When Fe₄VTa₃P₄ (space group Pm, monoclinic) is calculated with PET-OMat-S (machine-learned potential), the S-wave velocity of the polycrystalline material is 3.616 km/s and the Debye temperature (elastic) is 517.6 K.

We ran r²SCAN on Sc2InAlN4 (space group Cmmm) and found that its S-wave velocity of the polycrystalline material is 5.243 km/s and its Debye temperature (elastic) is 776.3 K.

We ran GGA-PBEsol on InTlYCsI₆ (space group R3, rhombohedral) and found that its S-wave velocity of the polycrystalline material is 0.669 km/s and its Debye temperature (elastic) is 62.59 K.

We ran rev-vdW-DF2 on InLi₃ (space group I4/mmm, tetragonal) and found that its S-wave velocity of the polycrystalline material is 2.240 km/s and its Debye temperature (elastic) is 279.5 K.

We ran GGA-PBEsol on GaAlSb2 (space group I-42d) and found that its S-wave velocity of the polycrystalline material is 2.482 km/s and its Debye temperature (elastic) is 267.8 K.

When InCuSO (space group C2/m, monoclinic) is calculated with GGA-PBEsol, the S-wave velocity of the polycrystalline material is 1.913 km/s and the Debye temperature (elastic) is 249.0 K.

When Cs2AlGaC4O12 (space group P-1) is calculated with MACE-MPA-0 (machine-learned potential), the S-wave velocity of the polycrystalline material is 2.641 km/s and the Debye temperature (elastic) is 364.5 K.

We ran SevenNet-l3i5 (machine-learned potential) on ordered BaMgTe₀.₅Se₁.₅ (space group Pm, monoclinic) and found that its S-wave velocity of the polycrystalline material is 1.842 km/s and its Debye temperature (elastic) is 195.9 K.

When ZnCo₄Nb₃ (space group R3̄m, rhombohedral) is calculated with GGA-PBEsol, the S-wave velocity of the polycrystalline material is 2.061 km/s and the Debye temperature (elastic) is 293.1 K.

When ZrMgLi₂Se₃S (space group Pm, monoclinic) is calculated with PET-MAD-S 1.6 (machine-learned potential), the S-wave velocity of the polycrystalline material is 2.723 km/s and the Debye temperature (elastic) is 331.6 K.

When CuAl₃Co₆W₂ (space group I4mm, tetragonal) is calculated with r²SCAN, the S-wave velocity of the polycrystalline material is 3.561 km/s and the Debye temperature (elastic) is 519.4 K.

When CuLuSrSe₂S (space group Cmc2₁, orthorhombic) is calculated with PET-OMAD-S (machine-learned potential), the S-wave velocity of the polycrystalline material is 2.114 km/s and the Debye temperature (elastic) is 248.5 K.

We ran GGA-PBEsol on Ag₅CuSn₆ (space group R3̄, rhombohedral) and found that its S-wave velocity of the polycrystalline material is 1.723 km/s and its Debye temperature (elastic) is 206.5 K.

We ran GGA-PBEsol on TiLiNO (space group Pmmn, orthorhombic) and found that its S-wave velocity of the polycrystalline material is 5.303 km/s and its Debye temperature (elastic) is 840.1 K.

When ordered ScTe₁.₇₅Se₀.₂₅ (space group Cm, monoclinic) is calculated with PET-OMat-S (machine-learned potential), the S-wave velocity of the polycrystalline material is 1.982 km/s and the Debye temperature (elastic) is 220.4 K.

We ran MACE-MPA-0 (machine-learned potential) on Sn₂CdSrO₆ (space group R3, rhombohedral) and found that its S-wave velocity of the polycrystalline material is 2.692 km/s and its Debye temperature (elastic) is 369.7 K.

When ordered In₀.₄Al₀.₆As₀.₈Sb₀.₂ (space group Imm2, orthorhombic) is calculated with r²SCAN, the S-wave velocity of the polycrystalline material is 2.748 km/s and the Debye temperature (elastic) is 306.5 K.

When CoBaO₂H (space group P4/mmm, tetragonal) is calculated with AM05, the S-wave velocity of the polycrystalline material is 3.476 km/s and the Debye temperature (elastic) is 508.9 K.

When AuNaRbSb (space group Ama2, orthorhombic) is calculated with GGA-PBEsol, the S-wave velocity of the polycrystalline material is 1.048 km/s and the Debye temperature (elastic) is 111.4 K.

When ordered Zr₁.₅Ti₀.₅PbO₂ (space group Amm2, orthorhombic) is calculated with GGA-PBEsol (remark: doubtful), the S-wave velocity of the polycrystalline material is 2.408 km/s and the Debye temperature (elastic) is 320.6 K.

We ran GGA-PBEsol on CuBSSe (space group Cc, monoclinic) and found that its S-wave velocity of the polycrystalline material is 3.404 km/s and its Debye temperature (elastic) is 456.5 K.

We ran PET-OMAD-S (machine-learned potential) on Lu₃TeSe₂H₃ (space group R32, rhombohedral) and found that its S-wave velocity of the polycrystalline material is 2.181 km/s and its Debye temperature (elastic) is 286.5 K.

When ZrTi3Ta2Ge4 (space group Amm2) is calculated with PET-OMat-S (machine-learned potential), the S-wave velocity of the polycrystalline material is 3.190 km/s and the Debye temperature (elastic) is 410.9 K.